| formula | symmetry | theory | result | experiment |
|---|---|---|---|---|
| Ag5Cl2F5 | P-1 | r2SCAN | E<sub>hull</sub> 15 meV/atom; cohesive energy per atom 2.84 eV/atom; electronic DOS g(E<sub>F</sub>) 0.17 per eV per atom; unrenormalized Sommerfeld coefficient γ<sub>0</sub> 4.8 mJ/(mol K²); D<sub>calc</sub> 5.89 g/cm³ | - |
| Ni<sub>4</sub>As<sub>3</sub>SeS<sub>4</sub> | No. 146 | r2SCAN | E<sub>hull</sub> 29 meV/atom; cohesive energy per atom 3.82 eV/atom; electronic DOS g(E<sub>F</sub>) 0.31 per eV per atom; unrenormalized Sommerfeld coefficient γ<sub>0</sub> 8.9 mJ/(mol K²); D<sub>calc</sub> 5.90 g/cm³ | - |
| SrMg3Ir | Pm-3m | r2SCAN | E<sub>hull</sub> 40 meV/atom; cohesive energy per atom 3.06 eV/atom; electronic DOS g(E<sub>F</sub>) 0.46 per eV per atom; unrenormalized Sommerfeld coefficient γ<sub>0</sub> 5.35 mJ/(mol K²); D<sub>calc</sub> 4.52 g/cm³; formation enthalpy with spin-orbit coupling -0.239 eV/atom | - |
| Mo<sub>2</sub>Ru<sub>5</sub>SiB<sub>2</sub> | No. 127 | r2SCAN | E<sub>hull</sub> 0.0 meV/atom; cohesive energy per atom 6.40 eV/atom; electronic DOS g(E<sub>F</sub>) 0.50 per eV per atom; unrenormalized Sommerfeld coefficient γ<sub>0</sub> 11.7 mJ/(mol K²); D<sub>calc</sub> 10.23 g/cm³ | - |
| Nb<sub>3</sub>CoB<sub>7</sub> | No. 63 | r2SCAN | E<sub>hull</sub> 41 meV/atom; cohesive energy per atom 6.76 eV/atom; electronic DOS g(E<sub>F</sub>) 0.37 per eV per atom; unrenormalized Sommerfeld coefficient γ<sub>0</sub> 9.5 mJ/(mol K²); D<sub>calc</sub> 6.89 g/cm³ | - |
| MnCoGa<sub>2</sub> | No. 123 | r2SCAN | E<sub>hull</sub> 49 meV/atom; cohesive energy per atom 3.59 eV/atom; electronic DOS g(E<sub>F</sub>) 0.40 per eV per atom; unrenormalized Sommerfeld coefficient γ<sub>0</sub> 3.76 mJ/(mol K²); D<sub>calc</sub> 8.22 g/cm³ | - |
| Sc<sub>4</sub>PtAu<sub>3</sub> | No. 47 | r2SCAN | E<sub>hull</sub> 10 meV/atom; cohesive energy per atom 4.97 eV/atom; electronic DOS g(E<sub>F</sub>) 0.60 per eV per atom; unrenormalized Sommerfeld coefficient γ<sub>0</sub> 11.36 mJ/(mol K²); D<sub>calc</sub> 10.58 g/cm³; formation enthalpy with spin-orbit coupling -0.984 eV/atom | - |
| Ca<sub>3</sub>Mg<sub>3</sub>Zn<sub>2</sub> | No. 189 | r2SCAN | E<sub>hull</sub> 76 meV/atom; cohesive energy per atom 1.91 eV/atom; electronic DOS g(E<sub>F</sub>) 0.70 per eV per atom; unrenormalized Sommerfeld coefficient γ<sub>0</sub> 13.20 mJ/(mol K²); D<sub>calc</sub> 2.50 g/cm³ | - |
| TaNiTe2 | P21/c | r²SCAN+rVV10 | E<sub>hull</sub> 0.0 meV/atom; cohesive energy per atom 4.98 eV/atom; electronic DOS g(E<sub>F</sub>) 0.40 per eV per atom; unrenormalized Sommerfeld coefficient γ<sub>0</sub> 3.76 mJ/(mol K²); D<sub>calc</sub> 9.06 g/cm³; formation enthalpy with spin-orbit coupling -0.412 eV/atom | - |
| HfCr<sub>2</sub>Al<sub>5</sub> | No. 139 | r2SCAN | E<sub>hull</sub> 55 meV/atom; cohesive energy per atom 4.19 eV/atom; electronic DOS g(E<sub>F</sub>) 0.41 per eV per atom; unrenormalized Sommerfeld coefficient γ<sub>0</sub> 7.84 mJ/(mol K²); D<sub>calc</sub> 5.53 g/cm³; formation enthalpy with spin-orbit coupling -0.280 eV/atom | - |
| Y<sub>2</sub>Au<sub>6</sub>In | No. 164 | r2SCAN | E<sub>hull</sub> 89 meV/atom; cohesive energy per atom 4.09 eV/atom; electronic DOS g(E<sub>F</sub>) 0.40 per eV per atom; unrenormalized Sommerfeld coefficient γ<sub>0</sub> 8.37 mJ/(mol K²); D<sub>calc</sub> 12.86 g/cm³; formation enthalpy with spin-orbit coupling -0.638 eV/atom | - |
| TiB | Pnma | r2SCAN | E<sub>hull</sub> 0.0 meV/atom; cohesive energy per atom 6.33 eV/atom; electronic DOS g(E<sub>F</sub>) 0.45 per eV per atom; unrenormalized Sommerfeld coefficient γ<sub>0</sub> 2.14 mJ/(mol K²); D<sub>calc</sub> 4.60 g/cm³ | cohesive energy 279 kcal/mol (298 K), Sommerfeld coefficient 2.96 mJ/(mol K²), density 4.57 g/cm³ |
| ScRuCu2 | #123 | r2SCAN | E<sub>hull</sub> 89 meV/atom; cohesive energy per atom 4.72 eV/atom; electronic DOS g(E<sub>F</sub>) 0.51 per eV per atom; unrenormalized Sommerfeld coefficient γ<sub>0</sub> 4.84 mJ/(mol K²); D<sub>calc</sub> 8.11 g/cm³ | - |
| Ta<sub>2</sub>InB | No. 194 | r2SCAN | E<sub>hull</sub> 7 meV/atom; cohesive energy per atom 6.58 eV/atom; electronic DOS g(E<sub>F</sub>) 0.23 per eV per atom; unrenormalized Sommerfeld coefficient γ<sub>0</sub> 2.12 mJ/(mol K²); D<sub>calc</sub> 12.48 g/cm³; formation enthalpy with spin-orbit coupling -0.467 eV/atom | - |
| SrLa3Al2 | Pmc21 | r2SCAN | E<sub>hull</sub> 63 meV/atom; cohesive energy per atom 3.72 eV/atom; electronic DOS g(E<sub>F</sub>) 0.90 per eV per atom; unrenormalized Sommerfeld coefficient γ<sub>0</sub> 12.72 mJ/(mol K²); D<sub>calc</sub> 4.87 g/cm³ | - |
| MnCuGa<sub>2</sub> | No. 123 | r2SCAN | E<sub>hull</sub> 32 meV/atom; cohesive energy per atom 3.34 eV/atom; electronic DOS g(E<sub>F</sub>) 0.33 per eV per atom; unrenormalized Sommerfeld coefficient γ<sub>0</sub> 3.16 mJ/(mol K²); D<sub>calc</sub> 7.91 g/cm³ | - |
| Ni2RhIr | Cm | r2SCAN | E<sub>hull</sub> 42 meV/atom; cohesive energy per atom 5.44 eV/atom; electronic DOS g(E<sub>F</sub>) 1.29 per eV per atom; unrenormalized Sommerfeld coefficient γ<sub>0</sub> 12.20 mJ/(mol K²); D<sub>calc</sub> 13.82 g/cm³; formation enthalpy with spin-orbit coupling 0.017 eV/atom | - |
| Mg2Ir5CuB2 | #127 | r2SCAN | E<sub>hull</sub> 0.0 meV/atom; cohesive energy per atom 5.95 eV/atom; electronic DOS g(E<sub>F</sub>) 0.38 per eV per atom; unrenormalized Sommerfeld coefficient γ<sub>0</sub> 8.9 mJ/(mol K²); D<sub>calc</sub> 14.29 g/cm³; formation enthalpy with spin-orbit coupling -0.400 eV/atom | - |
| Ni<sub>9</sub>RhPt<sub>2</sub> | No. 123 | r2SCAN | E<sub>hull</sub> 4 meV/atom; cohesive energy per atom 4.95 eV/atom; electronic DOS g(E<sub>F</sub>) 1.19 per eV per atom; unrenormalized Sommerfeld coefficient γ<sub>0</sub> 33.7 mJ/(mol K²); D<sub>calc</sub> 12 g/cm³; formation enthalpy with spin-orbit coupling -0.055 eV/atom | - |
| Sc<sub>6</sub>SiS<sub>5</sub> | No. 12 | r2SCAN | E<sub>hull</sub> 3 meV/atom; cohesive energy per atom 5.55 eV/atom; electronic DOS g(E<sub>F</sub>) 0.42 per eV per atom; unrenormalized Sommerfeld coefficient γ<sub>0</sub> 11.9 mJ/(mol K²); D<sub>calc</sub> 3.48 g/cm³ | - |
| C26H18Mn4N20O10 | P-1 | r²SCAN+rVV10 | E<sub>hull</sub> 299 meV/atom; cohesive energy per atom 5.11 eV/atom; electronic DOS g(E<sub>F</sub>) 0.12 per eV per atom; unrenormalized Sommerfeld coefficient γ<sub>0</sub> 22.6 mJ/(mol K²); D<sub>calc</sub> 2.06 g/cm³ | - |
| Cr<sub>3</sub>GaN | No. 11 | r2SCAN | E<sub>hull</sub> 62 meV/atom; cohesive energy per atom 3.95 eV/atom; electronic DOS g(E<sub>F</sub>) 0.21 per eV per atom; unrenormalized Sommerfeld coefficient γ<sub>0</sub> 2.55 mJ/(mol K²); D<sub>calc</sub> 6.50 g/cm³ | - |
| Ca<sub>3</sub>Pt<sub>8</sub>Sb | No. 160 | r2SCAN | E<sub>hull</sub> 57 meV/atom; cohesive energy per atom 5.33 eV/atom; electronic DOS g(E<sub>F</sub>) 0.52 per eV per atom; unrenormalized Sommerfeld coefficient γ<sub>0</sub> 14.6 mJ/(mol K²); D<sub>calc</sub> 13.25 g/cm³; formation enthalpy with spin-orbit coupling -0.775 eV/atom | - |
| Ag9In2Bi | P4/mmm | r2SCAN | E<sub>hull</sub> 43 meV/atom; cohesive energy per atom 2.74 eV/atom; electronic DOS g(E<sub>F</sub>) 0.28 per eV per atom; unrenormalized Sommerfeld coefficient γ<sub>0</sub> 7.9 mJ/(mol K²); D<sub>calc</sub> 10.24 g/cm³; formation enthalpy with spin-orbit coupling 0.012 eV/atom | - |
| Zr<sub>2</sub>Pd<sub>9</sub>Ag | No. 123 | r2SCAN | E<sub>hull</sub> 1 meV/atom; cohesive energy per atom 4.87 eV/atom; electronic DOS g(E<sub>F</sub>) 0.36 per eV per atom; unrenormalized Sommerfeld coefficient γ<sub>0</sub> 10.2 mJ/(mol K²); D<sub>calc</sub> 10.89 g/cm³ | - |
| Y<sub>6</sub>FeSb<sub>2</sub> | No. 189 | r²SCAN+rVV10 | E<sub>hull</sub> 27 meV/atom; cohesive energy per atom 4.70 eV/atom; electronic DOS g(E<sub>F</sub>) 0.63 per eV per atom; unrenormalized Sommerfeld coefficient γ<sub>0</sub> 13.50 mJ/(mol K²); D<sub>calc</sub> 5.65 g/cm³; formation enthalpy with spin-orbit coupling -0.641 eV/atom | - |
| Sr<sub>2</sub>IrSnN | No. 123 | r2SCAN | E<sub>hull</sub> 128 meV/atom; cohesive energy per atom 4.38 eV/atom; electronic DOS g(E<sub>F</sub>) 0.63 per eV per atom; unrenormalized Sommerfeld coefficient γ<sub>0</sub> 7.45 mJ/(mol K²); D<sub>calc</sub> 6.93 g/cm³; formation enthalpy with spin-orbit coupling -0.621 eV/atom | - |
| Li3SrFeN3 | R-3 | r2SCAN | E<sub>hull</sub> 4 meV/atom; cohesive energy per atom 3.80 eV/atom; electronic DOS g(E<sub>F</sub>) 0.21 per eV per atom; unrenormalized Sommerfeld coefficient γ<sub>0</sub> 3.84 mJ/(mol K²); D<sub>calc</sub> 3.68 g/cm³ | - |
| CaCoN<sub>3</sub> | No. 51 | r2SCAN | E<sub>hull</sub> 49 meV/atom; cohesive energy per atom 4.62 eV/atom; electronic DOS g(E<sub>F</sub>) 0.27 per eV per atom; unrenormalized Sommerfeld coefficient γ<sub>0</sub> 3.25 mJ/(mol K²); D<sub>calc</sub> 3.37 g/cm³ | - |
| Gd<sub>2</sub>Co<sub>2</sub>I | No. 187 | r2SCAN | E<sub>hull</sub> 0.0 meV/atom; cohesive energy per atom 4.33 eV/atom; electronic DOS g(E<sub>F</sub>) 1.01 per eV per atom; unrenormalized Sommerfeld coefficient γ<sub>0</sub> 11.85 mJ/(mol K²); D<sub>calc</sub> 7.78 g/cm³; formation enthalpy with spin-orbit coupling -0.574 eV/atom | - |
| 4H-Ag | No. 194 | r2SCAN | E<sub>hull</sub> 0.0 meV/atom; cohesive energy per atom 2.87 eV/atom; electronic DOS g(E<sub>F</sub>) 0.26 per eV per atom; unrenormalized Sommerfeld coefficient γ<sub>0</sub> 0.62 mJ/(mol K²); D<sub>calc</sub> 10.35 g/cm³ | Ag (Fm-3m): cohesive energy 2.95 eV per atom (0 K), Sommerfeld coefficient 0.646 mJ/(mol K²) (low-temperature specific heat), density 10.5 g/cm³ (pure) |
| La2RuAgZn | P21/m | r2SCAN | E<sub>hull</sub> 46 meV/atom; cohesive energy per atom 4.01 eV/atom; electronic DOS g(E<sub>F</sub>) 0.68 per eV per atom; unrenormalized Sommerfeld coefficient γ<sub>0</sub> 8.05 mJ/(mol K²); D<sub>calc</sub> 7.55 g/cm³ | - |